Calculated properties

| crystal | space group | theory | magnetic moment [μB per formula unit] |
|---|---|---|---|
| orthorhombic HgSn$_2$SbAs | Imma, No. 74 | r²SCAN+rVV10 | 0.00 |
| triclinic Nb$_3$Te$_2$Br$_4$ | P-1, No. 2 | r²SCAN+D4 | 0.00 |